Simulation summary

cubic CdS(100) grown on cubic GaAs(100), lattice match 2 by r²SCAN+rVV10 with HSE06 band edges (remark: this method missed its lab check) => conduction offset (film less substrate) -0.39 eV
R3m GeTe(11-20) on I4/mmm Na2HgO2(001) by r²SCAN+rVV10 with HSE06 band edges => conduction offset (film less substrate) -1.66 eV